First-principles data

crystal	symmetry	system	functional	remark	net magnetic moment [μB per atom]
half-Heusler MgAuSn	-	-	r2SCAN+rVV10	-	0.00
CuFeO$_{3}$	C2/m, No. 12	-	r2SCAN+U	the magnetic order is undecided	0.00
Mo$_{2}$FeNi$_{3}$	P6$_{3}$/mmc, No. 194	-	DFT (r2SCAN)	-	0.96
Ti$_{6}$Cr$_{6}$Ge$_{3}$SiSb$_{2}$	P$\bar{6}$, No. 174	-	DFT (PBEsol)	-	0.27
La$_{12}$Co$_{6}$Cu	Im$\bar{3}$, No. 204	-	DFT (r2SCAN)	-	0.04
Zr2TiPd3	Imma	-	DFT (r2SCAN)	-	0.00
MgIn2Te4	I-4	-	DFT (r2SCAN)	-	0.00
Ta2CoRh	P4/mmm	-	DFT (r2SCAN)	-	0.00
Fe3As2	P-3m1	on the lattice of Ru3As2	PBEsol+SOC	doubtful	0.18
Na$_{3}$CrZr$_{2}$S$_{6}$	C2/m, No. 12	-	DFT (r2SCAN)	-	0.25
PrAsO4	I41/a	-	PBEsol+SOC	-	0.33
DyMn$_{2}$SiC	Cmcm, No. 63	-	DFT (r2SCAN)	4f moments left out	0.00
CuMnCrO$_{4}$	Imma, No. 74	-	r2SCAN+U	-	0.86
Sc$_{6}$Co$_{4}$NiPd	I4/mmm, No. 139	-	PBEsol+SOC	-	0.14
Nb$_{6}$WMn	I4/mmm, No. 139	-	DFT (r2SCAN)	-	0.00
HfTaMn$_{4}$	P$\bar{6}$m2, No. 187	-	DFT (r2SCAN)	-	0.00